Computed values

K3CoO4 (I-42m) by r²SCAN => cell volume V (Z = 2) 287.7 Å³
trigonal Ba3Er4O9 (P3) by r²SCAN => unit cell volume (16 atoms) 271.0 Å³, volume per atom 16.94 Å³
orthorhombic BaYAgS3 (Cmcm) by PBEsol => cell volume 559.0 Å³, number of formula units Z 4, volume per atom 23.29 Å³
rhombohedral MgZnSn2O6 (R3) by PBEsol => unit cell volume (hexagonal axes) 342.1 Å³, number of formula units Z 3
monoclinic W2STe3 (Cm) by optB88-vdW => cell volume V 296.7 Å³, number of formula units Z 2, volume per atom 24.73 Å³
Ir5Ag (P4/mmm) by PBEsol => cell volume V (6 atoms) 86.99 Å³, volume per atom 14.50 Å³
hexagonal Lu5Sn3 (P6_3/mcm) by MS2 => unit cell volume (16 atoms) 403.0 Å³
monoclinic Pb3ZnSeTe3 (Pm) by r²SCAN => cell volume (Z = 1) 283.0 Å³
orthorhombic MnCuAsS (Cmcm) by r²SCAN => conventional cell volume 297.1 Å³, number of formula units Z 4, volume per atom 18.57 Å³
tetragonal SrCu4Sn2 (I4/mcm) by r²SCAN => unit-cell volume (Z = 4) 518.0 Å³
cubic Na4Br3Cl (Pm-3m) by LDA => unit-cell volume 189.7 Å³, number of formula units Z 1
orthorhombic Ni3(AsO4)2 by r2SCAN+U => unit cell volume (52 atoms) 546.5 Å³, volume per atom 10.51 Å³
Rb2AgRhF6 (Fm-3m) by PBEsol => unit-cell volume 644.1 Å³, number of formula units Z 4
trigonal In2GaAs3 (P3m1) by r²SCAN => unit cell volume 319.0 Å³, number of atoms in the cell 12
trigonal CaGe2S3 (P-3m1) by SevenNet-0 (machine-learned potential) => volume of the unit cell (Z = 1) 126.9 Å³, volume per atom 21.14 Å³
BaH2 (P42/mnm) by r²SCAN => volume of the unit cell (6 atoms) 150.4 Å³
rhombohedral Zr2Nb3Fe (R-3m) by BEEF-vdW => cell volume (hexagonal axes, Z = 3) 337.4 Å³
tetragonal AgH4WNO4 (I-4) by PET-OMAD-S+D3(BJ) (machine-learned potential) => cell volume V (Z = 2) 270.9 Å³
rhombohedral Ba4Sc2Si2O11 (R-3m) by r²SCAN => unit cell volume (hexagonal axes, 57 atoms) 824.2 Å³, volume per atom 14.46 Å³
trigonal WSiGe (P3_212) by SCAN => unit-cell volume 125.9 Å³, number of formula units Z 3, volume per atom 13.98 Å³
monoclinic In2GaAlN4 (Cm) by PBE => unit-cell volume 216.2 Å³, number of atoms in the cell 16, volume per atom 13.51 Å³
monoclinic Ti2Zr2N3 (C2/m) by SOGGA => volume of the unit cell 166.3 Å³, number of atoms in the cell 14, volume per atom 11.88 Å³
orthorhombic YSc2InN4 (Pmmm) by PET-OMat-S (machine-learned potential) => cell volume (Z = 1) 102.0 Å³
tetragonal MgGeO3 (P4mm) by r2SCAN+D3(BJ) => cell volume (5 atoms) 55.37 Å³, volume per atom 11.07 Å³
PbSiAs2 (R3m) by rev-vdW-DF2 => unit cell volume (hexagonal axes, Z = 3) 362.1 Å³, volume per atom 30.18 Å³
trigonal HfPtSe3Te (P3m1) by PBE+D3(BJ) => cell volume (Z = 1) 141.9 Å³
HgZn3Se3Te (R3m) by PET-OMAD-S (machine-learned potential) => unit-cell volume (hexagonal axes, 24 atoms) 606.2 Å³
tetragonal AgZn2InS4 (I-4) by r²SCAN => unit cell volume 349.9 Å³, number of formula units Z 2
tetragonal SiIn (I-4m2) by PBEsol => unit cell volume (Z = 2) 82.51 Å³
orthorhombic ZnSnN2 (Pna2_1) by CHGNet 0.3.0 (machine-learned potential) => cell volume 222.5 Å³, number of formula units Z 4
SnGeSb4Se8 (Cm) by PBE => volume of the unit cell 818.9 Å³, number of formula units Z 2, volume per atom 29.25 Å³
monoclinic Ta5CrC6 (C2/m) by optB88-vdW => cell volume (24 atoms) 263.3 Å³